Q: What does r²SCAN give for Mg2Hg2SSe3 [P3m1] (remark: without LO-TO splitting)?
A: The highest phonon wavenumber at q = 0 (without LO–TO splitting) is 347 1/cm.

Q: What does GGA-PBEsol give for Sc2AgAl [P4/mmm] (on the lattice of Sc2CuAl) (remark: without LO-TO splitting)?
A: The highest phonon wavenumber at q = 0 (without LO–TO splitting) is 314 1/cm.

Task: estimate the GGA-PBEsol result for SrGa2Te4 [Cccm] (remark: without LO-TO splitting).
Answer: highest phonon wavenumber at q = 0 (without LO–TO splitting) 232 1/cm

Task: estimate the r²SCAN result for Ba4SrO5 [I4/m] (+1.12% shear strain between [110] and [001]) (remark: without LO-TO splitting).
Answer: highest phonon wavenumber at q = 0 (without LO–TO splitting) 309 1/cm